hexagonal LiO (#194) by PET-OMat-S (machine-learned potential) => cell volume V (8 atoms) 66.05 Å³, volume per atom 8.256 Å³
tetragonal ScCu2LuO2Se2 (#99) by r2SCAN meta-GGA => cell volume V (8 atoms) 122.2 Å³
hexagonal AuZrMg (#189) by MS0 (remark: doubtful: it relaxed to a cell whose proportions differ from the given one's by over 8%) => cell volume V 176.8 Å³, number of atoms in the cell 9
monoclinic Sn3In2Ba (#12) by r2SCAN meta-GGA => cell volume V 728.6 Å³, number of formula units Z 4
orthorhombic Pt2YLa (#38) by HSE06 hybrid DFT => cell volume V 189.6 Å³, number of atoms in the cell 8
Au (Im-3m) by DFT (PBEsol) (remark: doubtful) => cell volume V 34.07 Å³, number of atoms in the cell 2
tetragonal Ca3SrS4 (#123) by BEEF-vdW => cell volume V 199.6 Å³, number of formula units Z 1
Rb2Li3GaO4 (Ibam) by r2SCAN meta-GGA => cell volume V 540.8 Å³, number of atoms in the cell 40, volume per atom 13.52 Å³
monoclinic Pb2KP5O15 (#7) by r2SCAN meta-GGA => cell volume V 644.9 Å³, number of atoms in the cell 46
hexagonal Ga3Mo2Zr3B (#193) by r2SCAN meta-GGA => cell volume V 293.4 Å³, number of atoms in the cell 18
hexagonal RbC6 (#191) by r2SCAN meta-GGA => cell volume V 546.4 Å³, number of atoms in the cell 42
Li24MnO13(O2) (P-1) by HSE06 hybrid DFT => cell volume V 334.0 Å³, number of formula units Z 1
CsCl-type RuTi by SCAN+rVV10 => cell volume V 28.58 Å³, number of formula units Z 1, volume per atom 14.29 Å³
monoclinic Nb2ScZnN5 (#8) by r2SCAN meta-GGA => cell volume V (Z = 2) 217.4 Å³, volume per atom 12.08 Å³
orthorhombic Xe (#69) by DFT-LDA => cell volume V 435.0 Å³, number of atoms in the cell 8
trigonal V3Te4Se2 (#156) by r²SCAN+D3(BJ) => cell volume V (9 atoms) 221.0 Å³
rhombohedral BiInSe2 (#160) by r2SCAN meta-GGA => cell volume V (hexagonal axes, Z = 3) 363.4 Å³, volume per atom 30.28 Å³
trigonal Sn2CdAu (#164) by DFT (PBEsol) => cell volume V 98.02 Å³, number of formula units Z 1, volume per atom 24.51 Å³
Cs2CdZnBi2 (Ibam) by r²SCAN+rVV10 => cell volume V (24 atoms) 869.5 Å³
rhombohedral Ag2AuNi (#160) by r2SCAN meta-GGA => cell volume V (hexagonal axes) 189.0 Å³, number of atoms in the cell 12
trigonal FeCo3 (#164) by EAM (force field) => cell volume V (Z = 1) 44.83 Å³, volume per atom 11.21 Å³
rhombohedral ordered Sn1.5Si0.5C3 (#160) by PET-OMAD-S (machine-learned potential) => cell volume V (hexagonal axes, 30 atoms) 391.8 Å³
rhombohedral TaAgO3 (#167) by r2SCAN meta-GGA => cell volume V (hexagonal axes) 364.6 Å³, number of atoms in the cell 30
Ca3PdGa3Si2 (P-62m) by r2SCAN meta-GGA => cell volume V 178.3 Å³, number of formula units Z 1, volume per atom 19.81 Å³
tetragonal Mo4BSi (#124) by PET-OMat-S (machine-learned potential) => cell volume V 160.6 Å³, number of atoms in the cell 12
monoclinic RbKCs2Se6 (#8) by MS0 => cell volume V 736.6 Å³, number of formula units Z 2, volume per atom 36.83 Å³
BeSO4 (Cc) by HSE06 hybrid DFT => cell volume V 291.8 Å³, number of atoms in the cell 24
β-MgH2 (#205) by DFT (PBEsol) => cell volume V (Z = 4) 109.2 Å³
orthorhombic HfSi (#65) by DFT (PBEsol) => cell volume V (4 atoms) 67.80 Å³
FeOCl-type TiNI by r²SCAN+rVV10 => cell volume V 124.9 Å³, number of formula units Z 2
K2PtI4 (P4/mmm) by r2SCAN meta-GGA => cell volume V 298.3 Å³, number of formula units Z 1
monoclinic Pd14Y5 (#12) by r2SCAN meta-GGA => cell volume V 680.2 Å³, number of atoms in the cell 38, volume per atom 17.90 Å³